First-principles data

Calculations on tetragonal MgNi3Be2 in P4/mmm with r²SCAN yield a cell volume V (Z = 1) of 61.56 Å³. With r2SCAN+rVV10, we obtain for tetragonal Cs4BiSbCl12 in P4/mmm a cell volume (Z = 1) of 558.7 Å³ and a volume per atom of 31.04 Å³. With HSE, we obtain for SrGa2Sb2O7 in R32 a conventional cell volume (hexagonal axes, Z = 3) of 614.9 Å³. Calculations on chalcopyrite AgInS2 with BEEF-vdW yield a conventional cell volume (16 atoms) of 414.5 Å³. Calculations on trigonal Sn3N4 in P31c with GGA-PBEsol yield a volume of the conventional unit cell (28 atoms) of 473.2 Å³. With r2SCAN+rVV10, we obtain for monoclinic CH3N4NaO2 in P2_1/c a unit cell volume of 424.6 Å³ and a number of formula units Z of 4. Calculations on Zr2Si in I4/mcm with PET-OMat-S (machine-learned potential) yield a conventional cell volume of 233.7 Å³ and a number of formula units Z of 4. Calculations on monoclinic Ga2S3 in Cm with SevenNet-l3i5+D3(BJ) (machine-learned potential) yield a volume of the conventional unit cell of 464.7 Å³ and a number of formula units Z of 4. With PET-MAD-S 1.6 (machine-learned potential), we obtain for monoclinic Cd3Zn2Te4Se in Cm a unit cell volume of 619.9 Å³ and a number of formula units Z of 2. Calculations on rhombohedral BAl6P6As in R3m with r²SCAN yield a volume of the unit cell (hexagonal axes, Z = 3) of 826.5 Å³. Calculations on cubic Gd3GaC in Pm-3m with r²SCAN yield a cell volume of 118.2 Å³ and a number of atoms in the cell of 5. Calculations on KLaGa2I6 in R3 with r2SCAN+rVV10 yield a unit cell volume (hexagonal axes, 30 atoms) of 1294 Å³. With r2SCAN+rVV10, we obtain for Ag(O2)F2 in C2/m a unit cell volume of 146.9 Å³, a number of atoms in the cell of 10 and a volume per atom of 14.69 Å³. With LDA, we obtain for hexagonal WHfS4 in P-6m2 a unit cell volume of 112.2 Å³ and a number of atoms in the cell of 6. Calculations on beta-KSiH3 with r²SCAN yield a conventional cell volume (Z = 4) of 316.4 Å³. Calculations on tetragonal MgHfGa2 in P4/mmm with SOGGA yield a cell volume V (Z = 1) of 68.33 Å³. Calculations on Zr2CN in P4/mmm with GGA-PBEsol yield a volume of the conventional unit cell of 49.08 Å³ and a number of atoms in the cell of 4. With PET-MAD-S 1.6 (machine-learned potential), we obtain for rhombohedral SrAl2B2O7 in R32 a unit cell volume (hexagonal axes) of 502.0 Å³ and a number of formula units Z of 3. Calculations on α-VIr with HSE yield a unit-cell volume (Z = 4) of 107.4 Å³. Calculations on TaMo2 in Fmmm with EAM (force field) yield a unit cell volume (Z = 4) of 195.3 Å³ and a volume per atom of 16.27 Å³. With GGA-PBEsol, we obtain for alpha-PbO2 in Pbcn a conventional cell volume (12 atoms) of 164.8 Å³. Calculations on cubic Pa2Rh6B in Fm-3m with r²SCAN yield a cell volume (36 atoms) of 552.2 Å³. With r2SCAN+rVV10, we obtain for orthorhombic ordered TlBr0.25Cl0.75 in Pmmm a cell volume of 225.5 Å³ and a number of atoms in the cell of 8. Calculations on monoclinic Ba2TiO4 in C2/m with r²SCAN yield a volume of the conventional unit cell (28 atoms) of 495.3 Å³.